Simulation summary

* ordered AgAlSe1.5S0.5 (space group C2): DFT-r2SCAN (remark: signs depend on the cell's orientation) r43 Pockels coefficient -1.82 pm/V, r12 Pockels coefficient 1.80 pm/V, r61 Pockels coefficient 1.53 pm/V, r32 Pockels coefficient -1.39 pm/V, r63 Pockels coefficient -1.33 pm/V, r52 Pockels coefficient -1.16 pm/V
* AuCo2S4 (space group I41/amd): DFT-r2SCAN near-Fermi-level density of states (DOS, window half-width ≈ 0.4 eV) 0.422 states/eV per atom
* ordered Mg0.5Hg0.5F2 (space group C2/c): r²SCAN+rVV10 theoretical density 6.63 g cm⁻³, energy relative to competing phases 49 meV atom⁻¹, cohesive energy per atom 3.74 eV atom⁻¹
* Zr2Sn (space group I4/mcm): DFT-r2SCAN atomic volume 23 Å3/atom
* crystalline WZrN2/ZrO2 interface, interfacial oxygen 2 nm⁻²: DFT-r2SCAN (remark: a learned potential made the glass) vacuum work function of the separated metal slab 4.794 eV, unrelaxed work of adhesion 4.361 J m-2
* MnMg2K3F9 (space group P-3m1): r²SCAN+U magnetization 0.29 T
* ThGd2P3 (space group Immm): DFT-r2SCAN worst-axis resistivity scaling figure of merit ρ_0 × λ 31.6 ×10⁻¹⁶ Ω m²
* HgCsN3O6 (space group R3), (0001) plane strained biaxially by -1.5%: DFT-HSE06 atomic volume 16 Å3/atom